First-principles data

triclinic MgAl₂Te₂Se₂ (P1)
functional: HSE06
calculated Eg (direct): 3.20 eV
calculated energy gap including spin-orbit interaction: 3.01 eV
calculated spin-orbit-corrected direct band-gap energy: 3.04 eV

C15H14N4O (P-1)
functional: HSE06
calculated Eg (direct): 4.46 eV
calculated energy gap including spin-orbit interaction: 4.44 eV

orthorhombic cerium tungsten nitride (Ce₃WN₆) (Cmc2₁)
functional: r2SCAN
calculated Eg (direct): 1.49 eV
calculated energy gap including spin-orbit interaction: 1.36 eV

cubic indium iridium oxide (In₂Ir₂O₇) (Fd-3m)
functional: HSE06
calculated Eg (direct): 0.98 eV

triclinic potassium lanthanum vanadium sulfide (KLaVS₄) (P-1)
functional: HSE06
calculated Eg (direct): 1.84 eV

monoclinic CsTi₃O(PO₄)(P₂O₇)₂ (Cm)
functional: HSE06
calculated Eg (direct): 4.66 eV
calculated energy gap including spin-orbit interaction: 4.63 eV

trigonal lanthanum aluminum nitride (LaAlN₂) (P3₁21)
functional: HSEsol
calculated Eg (direct): 3.94 eV
ρ: 5.65 g/cm3
energy above the convex hull of competing phases: -4 meV/atom

hexagonal thallium(I) orthoborate (Tl₃BO₃) (P6₃/m)
functional: HSE06
calculated Eg (direct): 2.23 eV
calculated energy gap including spin-orbit interaction: 2.07 eV
calculated spin-orbit-corrected direct band-gap energy: 2.21 eV